Calculations on the V_Sr⁰ defect (next to 6 Te) in Sr4SbTe3 [Pm-3m, No. 221] (32 atoms per supercell) with WC yield a density of states within about 0.4 eV of the Fermi level of 0.807 states/eV per atom. With PBEsol, we obtain for the La_Ti defect in Ti3Ni4 [R-3, No. 148] (sublattice concentration 1/12) a density of states within about 0.4 eV of the Fermi level of 0.795 states/eV per atom. With r2SCAN+SOC, we obtain for Sr3YZn4 [P4/mmm, No. 123] a density of states within about 0.4 eV of the Fermi level of 0.646 states/eV per atom. With GAM, we obtain for TaCu3Al2 [P6_3/mmc, No. 194] a density of states within about 0.4 eV of the Fermi level of 0.393 states/eV per atom. Calculations on Hf5VNb2Co4 [I4/mmm] with r²SCAN yield a density of states within about 0.4 eV of the Fermi level of 0.640 states/eV per atom, a spin polarisation near the Fermi level of 25.01 % and a largest spin moment on one atom of 1.565 μB. With HSE06, we obtain for La3FeBi [R3m, No. 160] a density of states within about 0.4 eV of the Fermi level of 0.615 states/eV per atom. Calculations on CsVSe2 [C2/c] (no spin) with AM05 yield a density of states within about 0.4 eV of the Fermi level of 0.681 states/eV per atom. With r²SCAN, we obtain for Mo2IrRh [Pmm2, No. 25] a density of states within about 0.4 eV of the Fermi level of 0.737 states/eV per atom. Calculations on MoVPt2Se8 [P2/m, No. 10] with rVV10 yield a density of states within about 0.4 eV of the Fermi level of 0.580 states/eV per atom, a spin polarisation near the Fermi level of 27.11 % and a largest spin moment on one atom of 1.371 μB. Calculations on the W_Mo defect in TiMoN2 [P6_3/mmc, No. 194] (sublattice concentration 1/8) with LDA yield a density of states within about 0.4 eV of the Fermi level of 0.418 states/eV per atom. Calculations on Ti7W6 [R-3m, No. 166] with r²SCAN yield a density of states within about 0.4 eV of the Fermi level of 1.078 states/eV per atom. With HSE06+D3(BJ), we obtain for the Vac_S⁰ defect (site 1 of 8) in Ta2WVS8 [P3m1, No. 156] (36 atoms per supercell) a density of states within about 0.4 eV of the Fermi level of 0.240 states/eV per atom, a spin polarisation near the Fermi level of 9.96 %, a net spin moment of the cell of 2.945 μB and a largest spin moment on one atom of 1.200 μB. With r2SCAN+D3(BJ)-ATM, we obtain for the H_i⁰ defect in MgY2Sn9 [P4/mmm, No. 123] (24 atoms per supercell) a density of states within about 0.4 eV of the Fermi level of 0.437 states/eV per atom. Calculations on Sn3Te [I-4, No. 82] with LDA yield a density of states within about 0.4 eV of the Fermi level of 0.544 states/eV per atom. Calculations on Zr2SiGe [Pmn2_1, No. 31] with r²SCAN yield a density of states within about 0.4 eV of the Fermi level of 0.284 states/eV per atom, a highest zone-centre vibration of the computed cell of 344.6 cm⁻¹ and an energy of mixing from ZrSi and ZrGe in the Pnma structure of 9.650 meV/atom. With HSEsol, we obtain for Pd5InSe [P4/mmm, No. 123] a density of states within about 0.4 eV of the Fermi level of 0.321 states/eV per atom. Calculations on BaRhAl6 [P4/mmm, No. 123] with HSE06 yield a density of states within about 0.4 eV of the Fermi level of 0.307 states/eV per atom. Calculations on HfZr2PtAuNiAl3 [Imm2, No. 44] with r2SCAN+rVV10 yield a density of states within about 0.4 eV of the Fermi level of 0.495 states/eV per atom and an energy of mixing from HfZr2Pt2NiAl3 and HfZr2Au2NiAl3 in the Amm2 structure of 4.450 meV/atom. Calculations on AgSb2Cl12 [P-1, No. 2] with rVV10 yield a density of states within about 0.4 eV of the Fermi level of 0.436 states/eV per atom, a shear modulus (Hill average) of 8.24 GPa, a Young's modulus (Hill average) of 21.47 GPa and a Poisson's ratio (Hill average) of 0.303. With LDA, we obtain for the V_As⁰ defect in Y4GaAsS2 [P2/m, No. 10] (32 atoms per supercell) a density of states within about 0.4 eV of the Fermi level of 0.400 states/eV per atom. With OFR2, we obtain for Ag2SnAsP [P2/c, No. 13] ((2,2) superlattice) (remark: doubtful: the k-mesh, or the interpolation on it, may be too coarse) a density of states within about 0.4 eV of the Fermi level of 0.386 states/eV per atom. Calculations on the Co_Ni defect (site 1 of 2) in SrNi4O8 [R-3m, No. 166] (with 25% cobalt) with r²SCAN yield a density of states within about 0.4 eV of the Fermi level of 0.390 states/eV per atom, a spin polarisation near the Fermi level of 90.54 %, a net spin moment of the cell of 1 μB and a largest spin moment on one atom of 0.366 μB. Calculations on Ag3AuSb4Te4 [P-1, No. 2] (P-1 ordering, 50% unlike pairs) with HSE06 yield a density of states within about 0.4 eV of the Fermi level of 0.231 states/eV per atom. Calculations on a neutral O vacancy (next to 2 Ir and 1 Ru) in RuIrO4 [Cmmm] (24-atom cell) with N12 yield a density of states within about 0.4 eV of the Fermi level of 0.572 states/eV per atom. With rev-vdW-DF2, we obtain for the F_i⁰ defect in Rb2PdF5 [P4/mmm, No. 123] (32 atoms per supercell) (remark: doubtful: the average over energy may be far from the value at the Fermi level itself, and can even change the other way) a density of states within about 0.4 eV of the Fermi level of 0.229 states/eV per atom. Calculations on AcMoGeO6 [P312, No. 149] with r²SCAN yield a density of states within about 0.4 eV of the Fermi level of 0.150 states/eV per atom, a spin polarisation near the Fermi level of 87.77 % and a largest spin moment on one atom of 0.826 μB. Calculations on the Ti_Zr defect in Zr2C [P-3m1, No. 164] (with 25% titanium) with HSEsol yield a density of states within about 0.4 eV of the Fermi level of 0.512 states/eV per atom. Calculations on TaTiCo [Ima2, No. 46] with WC yield a density of states within about 0.4 eV of the Fermi level of 1.196 states/eV per atom. With LDA, we obtain for the V_La⁰ defect in La2RhNi8Al [Cmmm, No. 65] (36 atoms per supercell) a density of states within about 0.4 eV of the Fermi level of 1.222 states/eV per atom. Calculations on IrRhNi4Al6 [I4mm, No. 107] with PBEsol yield a density of states within about 0.4 eV of the Fermi level of 0.449 states/eV per atom, a shear modulus (Hill average) of 76.54 GPa, a Young's modulus (Hill average) of 202.3 GPa, an elastic constant C11 of 324.9 GPa, an elastic constant C12 of 81.42 GPa and an elastic constant C13 of 159.8 GPa. Calculations on the Mg_Sc defect (next to 2 As, 3 P and 1 Sb) in Sc6P3As2Sb [P-1, No. 2] (sublattice concentration 1/18) with r²SCAN yield a density of states within about 0.4 eV of the Fermi level of 0.166 states/eV per atom. With r2SCAN+D3(BJ), we obtain for Sc5RuPd4 [P4/mmm, No. 123] a density of states within about 0.4 eV of the Fermi level of 0.528 states/eV per atom.